Simulation summary

BaAgSn3 in I4mm
functional: r2SCAN meta-GGA
interband part of Im ε(ω) at a photon energy of 3 eV: 16
interband part of Im ε(ω) at a photon energy of 5 eV: 4.5

Ru(10-10) with a Cu(111) overlayer
functional: r2SCAN+rVV10
work of interfacial separation: 3.97 J m⁻²
minimum interfacial distance: 2.40 angstrom
ΔΦ (Cu relative to Ru): -0.0610 eV

YScPd2Ga2 in P-3m1
functional: r2SCAN meta-GGA
c-axis resistivity scaling figure of merit (ρ0λ): 10.33 10⁻¹⁶ Ω m²

C7H17CoF3N5O6S in P21
functional: r2SCAN+rVV10
distance between the nearest nitrogen and hydrogen atoms: 1.02 angstrom
distance between the nearest carbon and hydrogen atoms: 1.09 angstrom
distance between the nearest carbon and oxygen atoms: 1.24 angstrom
distance between the nearest carbon and fluorine atoms: 1.34 angstrom
distance between the nearest oxygen and sulfur atoms: 1.45 angstrom
distance between the nearest cobalt and nitrogen atoms: 1.89 angstrom

Sn4GeTe4Se in R3m, (10-14) slab
functional: r2SCAN+rVV10
surface formation energy: 0.4 J m⁻²

AlF3(0001) with a Pt3Ge(101) overlayer
functional: r2SCAN+rVV10
remark: this method failed a lab check: work of separation
work of interfacial separation: 0.49 J m⁻²

TcOF4 in P63/m
functional: r2SCAN+rVV10
per-atom electron population of the occupied Tc(4d) states: 4.2
centroid of the occupied Tc 4d PDOS (E_VBM = 0): -5.72 eV
per-atom electron population of the occupied O(2p) states: 4.2
centroid of the occupied O 2p PDOS (E_VBM = 0): -4.54 eV
per-atom electron population of the occupied F(2p) states: 5.5
centroid of the occupied F 2p PDOS (E_VBM = 0): -3.94 eV

Mg2ZnCdHf2O8 in Imm2
functional: DFT (PBEsol)
enthalpy of formation: -2.6 eV atom⁻¹

rhombohedral lanthanum aluminate in R-3c, -0.8% uniaxial strain along [0001]
functional: DFT (PBEsol)
lowest optical-branch frequency at the BZ center (negative for an imaginary mode): 50.62 cm^-1
average κL at 300 K: 9.283 W/(m K)
lattice thermal conductivity κ⊥ (normal to c) at 300 K: 8.525 W/(m K)
κL along the c axis at 300 K: 10.80 W/(m K)
isotopically pure lattice thermal conductivity κ_pure at 300 K, averaged over x, y and z: 9.292 W/(m K)
expt.: unstrained LaAlO3 (R-3c): thermal conductivity = 0.32 W/(cm K) (single crystal, substrate at superconducting YBCO bolometer operating temperature)

CuNiS2 in Cmc21
functional: r2SCAN meta-GGA
ratio of bulk to shear moduli (K/G): 3.81
longitudinal elastic wave velocity (vl): 5.02 km/s
sound velocity vT (shear mode): 2.21 km/s
Debye sound velocity vD: 2.50 km/s
Debye temperature θD: 293 K
minimum lattice thermal conductivity: 0.82 W/(m K)

Li4Ni5Co3O16 in Cm
functional: r2SCAN+U
volume per atom: 9 Å^3/atom

ordered BaGe0.5Si0.5 in Amm2
functional: r2SCAN meta-GGA
L* (CIELAB colour): 71
CIELAB a* (+ red, − green): -3
CIELAB yellow-blue coordinate b*: -3
chroma C*: 4

AgGa6Al12 in R-3
functional: r2SCAN meta-GGA
11 component of the elastic stiffness tensor in Voigt notation: 90.0 GPa
12 component of the elastic stiffness tensor in Voigt notation: 68.6 GPa
13 component of the elastic stiffness tensor in Voigt notation: 59.7 GPa
33 component of the elastic stiffness tensor in Voigt notation: 84.7 GPa
44 component of the elastic stiffness tensor in Voigt notation: 11.7 GPa
14 component of the elastic stiffness tensor in Voigt notation: -1.0 GPa

LiTlSnS2 in C2/m
functional: r2SCAN+SOC
valence-band spin splitting Δv: 0.00 meV
valence-band spin-splitting coefficient α: 0.00 eV Å
CB spin splitting: 0.00 meV
conduction-band spin-splitting constant α: 0.00 eV Å

lead zirconate in Pba2, hole transport
functional: HSE06+SOC
(S²σ/τ)_max at T = 300 K: 13 ×10¹⁰ W/(m K² s)
(S²σ/τ)_max at T = 600 K: 31 ×10¹⁰ W/(m K² s)
(S²σ/τ)_max at T = 900 K: 45 ×10¹⁰ W/(m K² s)

GaAsO4(01-12) with a TiSi(110) overlayer
functional: r2SCAN+rVV10
remark: this method failed a lab check: work of separation
work of interfacial separation: 1.75 J m⁻²

beryllium sulfide in P-3m1, -3% biaxial strain in the (0001) plane
functional: PBEsol+D3(BJ)
lowest optical-branch frequency at the BZ center (negative for an imaginary mode): 172.9 cm^-1

Be2F3I in Cm
functional: HSE06+D3
lowest optical-branch frequency at the BZ center (negative for an imaginary mode): 39.26 cm^-1

AgCuNi2F8 in Cmmm
functional: r2SCAN meta-GGA
saturation magnetic polarisation Js: 0.16 T
degree of spin polarisation at the Fermi energy: 100 %

Ta3Nb4Zn in P4/mmm
functional: r2SCAN meta-GGA
per-atom electron population of the occupied Ta(5d) states: 4.0
occupied Ta 5d band center relative to the Fermi level: -1.67 eV
per-atom electron population of the occupied Nb(4d) states: 4.4
occupied Nb 4d band center relative to the Fermi level: -1.75 eV
per-atom electron population of the occupied Zn(3d) states: 9.9
occupied Zn 3d band center relative to the Fermi level: -7.17 eV

Mg3NbIr4 in Cmmm
functional: HSE06 hybrid DFT
remark: doubtful: it includes the strain energy of another functional's geometry
total-energy difference E − E(ordered P4/mmm): 14.36 meV atom⁻¹

PtAg2Cu3 in P-6m2
functional: r2SCAN meta-GGA
average DOS within approximately ±0.2 eV of the Fermi level: 0.310 states/eV per atom

RhIr7 in Fm-3m
functional: BEEF-vdW
lowest optical-branch frequency at the BZ center (negative for an imaginary mode): 104.9 cm^-1

Sr3O(CO4) in I4/mcm, oxygen-site vacancy, site 16l at 0.12 0.62 0.33
functional: r2SCAN with HSE06 band edges
remark: further charges may be stable
ZPL energy for hole capture by the +1 charge state: 3.37 eV
mean phonon energy of the q → q + 1 hole-capture transition with q = +1: 92 meV
ΔEb (classical, nonradiative hole capture, q = +1): 0.18 eV
spectral width of the emission at T = 300 K (h⁺ capture, initial q = +1): 1.07 eV

K3B6O10Br in R3m, on the r2SCAN structure
functional: B3LYP
computed VBM–CBM gap: 6.9 eV

Ba2Pd6GaBi in C2/m
functional: r2SCAN meta-GGA
absorption cross section per particle volume (C_abs/V) for a small sphere immersed in water, 400 to 700 nm: 20 μm²/μm³
absorption cross section per particle volume (C_abs/V) for a small sphere immersed in water, 700 to 1350 nm: 6.2 μm²/μm³

LiTlS2 in Pna21
functional: r2SCAN meta-GGA
per-atom electron population of the occupied Tl(6s) states: 1.1
centroid of the occupied Tl 6s PDOS (E_VBM = 0): -5.99 eV
per-atom electron population of the occupied Tl(6p) states: 1.4
per-atom electron population of the occupied S(3p) states: 4.8
centroid of the occupied S 3p PDOS (E_VBM = 0): -1.48 eV

WO(P2O7) in Pnma
functional: HSE06 hybrid DFT
computed minimum direct band gap: 3.64 eV
computed energy gap including spin-orbit interaction: 3.62 eV
computed spin-orbit-corrected direct band-gap energy: 3.62 eV

BeZn3O4 in I-42m, at 7.5 GPa
functional: SevenNet-0 (machine-learned potential)
lowest optical-branch frequency at the BZ center (negative for an imaginary mode): 136.4 cm^-1

YAgSn2S4 in P2/m, +2% uniaxial strain along [001]
functional: r2SCAN meta-GGA
strain energy per atom: 2.170 meV atom⁻¹
uniaxial stress σ (positive in tension): 1.527 GPa

SrTiVO5 in C2/c
functional: r2SCAN+U
remark: elastically unstable
11 component of the elastic stiffness tensor in Voigt notation: 174 GPa
12 component of the elastic stiffness tensor in Voigt notation: 74.8 GPa
13 component of the elastic stiffness tensor in Voigt notation: 61.0 GPa
22 component of the elastic stiffness tensor in Voigt notation: 283 GPa
23 component of the elastic stiffness tensor in Voigt notation: 85.9 GPa
33 component of the elastic stiffness tensor in Voigt notation: 240 GPa

amorphous Sb22Ge8S70
functional: r2SCAN+rVV10
remark: a learned potential made the glass
average Ge Born effective charge Z*: 2.67 e
average S Born effective charge Z*: -1.22 e
average Sb Born effective charge Z*: 2.90 e